r2SCAN+rVV10 gives zirconium trisulfide (ZrS3) (No. 11) a phonon contribution to the entropy (T = 50 K) of 7.2 J/(mol K), a phonon contribution to the entropy (T = 100 K) of 28.4 J/(mol K), a phonon contribution to the entropy (T = 200 K) of 71.6 J/(mol K), a phonon contribution to the entropy (T = 298 K) of 104.8 J/(mol K), a phonon contribution to the entropy (T = 600 K) of 169.6 J/(mol K) and a phonon contribution to the entropy (T = 1000 K) of 219.6 J/(mol K).

PBEsol+DMFT gives Ta4ZrVN6 (tantalum zirconium vanadium nitride) (No. 174) (lattice fixed to that of Ta4NbVN6) an electronic specific-heat coefficient γ of 5.51 mJ/(mol K²).

r2SCAN+rVV10 gives BaGaSbF (No. 129) a hull distance of 59 meV per atom, an E_coh per atom of 4.17 eV per atom, an electronic density of states at the Fermi level N(EF) of 0.17 per eV per atom, a band-structure Sommerfeld coefficient γ_band of 1.56 mJ/(mol K²), a mass per unit volume of 5.94 g/cc and an energy of formation including the spin-orbit interaction of -1.939 eV per atom.

r²SCAN gives Sr2Cu3O4Cl2 (No. 139) a phonon contribution to the entropy (T = 50 K) of 28 J/(mol K), a phonon contribution to the entropy (T = 100 K) of 97 J/(mol K), a phonon contribution to the entropy (T = 200 K) of 217 J/(mol K), a phonon contribution to the entropy (T = 298 K) of 306 J/(mol K), a phonon contribution to the entropy (T = 600 K) of 482 J/(mol K) and a phonon contribution to the entropy (T = 1000 K) of 618 J/(mol K).

r2SCAN+rVV10 predicts that ordered W0.25Mo0.75Se2 (No. 187) has a phonon contribution to the entropy (T = 50 K) of 6.9 J/(mol K), a phonon contribution to the entropy (T = 100 K) of 25.2 J/(mol K), a phonon contribution to the entropy (T = 200 K) of 61.2 J/(mol K), a phonon contribution to the entropy (T = 298 K) of 87.6 J/(mol K), a phonon contribution to the entropy (T = 600 K) of 137.4 J/(mol K) and a phonon contribution to the entropy (T = 1000 K) of 175.2 J/(mol K).

r²SCAN predicts that Ba2ZrTaO6 (Fm-3m) has a lowest zone-center optical phonon frequency (negative if imaginary) of 110.7 cm-1, a mean linear expansion coefficient α at 300 K of 6.379 ×10⁻⁶ K⁻¹, a mean Gruneisen parameter ⟨γ⟩ (300 K) of 1.416, a heat capacity Cp at 300 K of 208.7 J/(mol K) and an entropy at 298.15 K of 235.1 J/(mol K).

r²SCAN predicts that the Rh-Cu compound Rh3Cu4 (No. 139) has a hull distance of 48 meV per atom, an E_coh per atom of 4.51 eV per atom, an electronic density of states at the Fermi level N(EF) of 0.82 per eV per atom, a band-structure Sommerfeld coefficient γ_band of 13.58 mJ/(mol K²) and a mass per unit volume of 10.63 g/cc.

PBEsol+DMFT predicts that CrAl12 (Im-3) has an electronic specific-heat coefficient γ of 9.98 mJ/(mol K²).

r²SCAN predicts that NbVInC (niobium vanadium indium carbide) (No. 164) has a hull distance of 17 meV per atom, an E_coh per atom of 5.74 eV per atom, an electronic density of states at the Fermi level N(EF) of 0.58 per eV per atom, a band-structure Sommerfeld coefficient γ_band of 5.48 mJ/(mol K²) and a mass per unit volume of 7.67 g/cc.

r²SCAN predicts that the Nb-W-Mo compound Nb6W5Mo (No. 71) has a hull distance of 21 meV per atom, an E_coh per atom of 7.06 eV per atom, an electronic density of states at the Fermi level N(EF) of 0.57 per eV per atom, a band-structure Sommerfeld coefficient γ_band of 16.2 mJ/(mol K²), a mass per unit volume of 12.99 g/cc and an energy of formation including the spin-orbit interaction of -0.038 eV per atom.

r²SCAN gives Pd8Sn2As (P4/mmm) a hull distance of 0.0 meV per atom, an E_coh per atom of 4.33 eV per atom, an electronic density of states at the Fermi level N(EF) of 0.41 per eV per atom, a band-structure Sommerfeld coefficient γ_band of 10.7 mJ/(mol K²), a mass per unit volume of 10.89 g/cc and an energy of formation including the spin-orbit interaction of -0.486 eV per atom.

PBEsol+DMFT gives PdAg2I6 (P-31m) an electronic specific-heat coefficient γ of 9.918 mJ/(mol K²).

r²SCAN predicts that niobium indium carbide MAX phase (Nb2InC) has a hull distance of 0.0 meV per atom, an E_coh per atom of 6.24 eV per atom, an electronic density of states at the Fermi level N(EF) of 0.42 per eV per atom, a band-structure Sommerfeld coefficient γ_band of 4.00 mJ/(mol K²) and a mass per unit volume of 8.21 g/cc. As measured, it has a Sommerfeld coefficient of 12.6 mJ/(mol K²) (polycrystal, low-temperature heat capacity) and a density of 8.29 g/cm³ (X-ray diffraction).

r²SCAN gives the V-Fe-Ni-Ga compound VFeNiGa (No. 216) a hull distance of 38 meV per atom, an E_coh per atom of 4.45 eV per atom, an electronic density of states at the Fermi level N(EF) of 0.64 per eV per atom, a band-structure Sommerfeld coefficient γ_band of 6.04 mJ/(mol K²) and a mass per unit volume of 8.13 g/cc.

r²SCAN predicts that antiperovskite Sc3SnC has a hull distance of 0.0 meV per atom, an E_coh per atom of 5.49 eV per atom, an electronic density of states at the Fermi level N(EF) of 0.51 per eV per atom, a band-structure Sommerfeld coefficient γ_band of 6.00 mJ/(mol K²), a mass per unit volume of 4.77 g/cc and an energy of formation including the spin-orbit interaction of -0.898 eV per atom.

PBEsol+DMFT predicts that ZrCr2AlC2 (zirconium chromium aluminum carbide) (No. 194) (lattice fixed to that of TiCr2AlC2) has an electronic specific-heat coefficient γ of 17.634 mJ/(mol K²).

r²SCAN gives Ni5Ge3 (nickel germanide) (No. 15) a hull distance of 0.0 meV per atom, an E_coh per atom of 4.63 eV per atom, an electronic density of states at the Fermi level N(EF) of 0.56 per eV per atom, a band-structure Sommerfeld coefficient γ_band of 10.64 mJ/(mol K²) and a mass per unit volume of 8.77 g/cc.

PBEsol+DMFT predicts that AlB2-type NbB2 (P6/mmm) (+3.6% shear strain between [11-20] and [0001]) has an electronic specific-heat coefficient γ of 2.562 mJ/(mol K²). Experiment gives unstrained NbB2 (P6/mmm) a Sommerfeld coefficient of 2.331 mJ/(mol K²).

r2SCAN+rVV10 gives Sr2Au2Sb (C2/m) a hull distance of 96 meV per atom, an E_coh per atom of 3.72 eV per atom, an electronic density of states at the Fermi level N(EF) of 0.35 per eV per atom, a band-structure Sommerfeld coefficient γ_band of 4.10 mJ/(mol K²), a mass per unit volume of 7.98 g/cc and an energy of formation including the spin-orbit interaction of -0.856 eV per atom.

r²SCAN predicts that the Ti-Co-Sn compound Ti3Co2Sn3 (No. 189) has a hull distance of 98 meV per atom, an E_coh per atom of 4.43 eV per atom, an electronic density of states at the Fermi level N(EF) of 0.66 per eV per atom, a band-structure Sommerfeld coefficient γ_band of 12.40 mJ/(mol K²), a mass per unit volume of 7.57 g/cc and an energy of formation including the spin-orbit interaction of -0.273 eV per atom.

r²SCAN predicts that the Ti-V-W compound TiV4W (No. 216) has a hull distance of 20 meV per atom, an E_coh per atom of 5.24 eV per atom, an electronic density of states at the Fermi level N(EF) of 1.68 per eV per atom, a band-structure Sommerfeld coefficient γ_band of 23.70 mJ/(mol K²), a mass per unit volume of 8.44 g/cc and an energy of formation including the spin-orbit interaction of -0.014 eV per atom.

r²SCAN gives BaDy2PdO5 (P4/mbm) a phonon contribution to the entropy (T = 50 K) of 19.8 J/(mol K), a phonon contribution to the entropy (T = 100 K) of 68.4 J/(mol K), a phonon contribution to the entropy (T = 200 K) of 159.3 J/(mol K), a phonon contribution to the entropy (T = 298 K) of 229.5 J/(mol K), a phonon contribution to the entropy (T = 600 K) of 370.8 J/(mol K) and a phonon contribution to the entropy (T = 1000 K) of 481.5 J/(mol K).

r²SCAN gives the Gd-Cu-Zn compound GdCuZn2 (No. 63) a hull distance of 15 meV per atom, an E_coh per atom of 3.04 eV per atom, an electronic density of states at the Fermi level N(EF) of 0.49 per eV per atom, a band-structure Sommerfeld coefficient γ_band of 4.64 mJ/(mol K²) and a mass per unit volume of 8.35 g/cc.

r²SCAN predicts that TaVPdAu (P4mm) has a hull distance of 28 meV per atom, an E_coh per atom of 5.28 eV per atom, an electronic density of states at the Fermi level N(EF) of 0.40 per eV per atom, a band-structure Sommerfeld coefficient γ_band of 3.80 mJ/(mol K²), a mass per unit volume of 13.82 g/cc and an energy of formation including the spin-orbit interaction of -0.257 eV per atom.